With HSE06 hybrid DFT, we obtain for BeLi2O12P4 [C2221] a unit cell volume of 1013 Å³ and a number of formula units Z of 4.
With HSE06 hybrid DFT, we obtain for Au3Nb2 [Immm] a unit cell volume (Z = 2) of 172.8 Å³ and a volume per atom of 17.28 Å³.
Calculations on Sn2BiTaO6 [R-3] with DFT (PBEsol) yield a unit cell volume (hexagonal axes) of 445.4 Å³ and a number of atoms in the cell of 30.
With PBE+U, we obtain for Cs2Li3MnO4 [Ibam] a unit cell volume (40 atoms) of 626.8 Å³.
With r2SCAN meta-GGA, we obtain for ErGaPd [Pnma] a unit cell volume of 228.2 Å³ and a number of formula units Z of 4.
Calculations on Br4Fr2Pd [Cmce] with r2SCAN+rVV10 yield a unit cell volume (28 atoms) of 1038 Å³.
With SevenNet-0 (machine-learned potential), we obtain for ordered PbGe0.5Si3.5 [R3m] (remark: doubtful: it relaxed to a cell whose proportions differ from the given one's by over 8%) a unit cell volume (hexagonal axes, 30 atoms) of 736.7 Å³ and a volume per atom of 24.56 Å³.
With PET-OMAD-S (machine-learned potential), we obtain for MgRhZr2 [P4mm] a unit cell volume (4 atoms) of 76.50 Å³.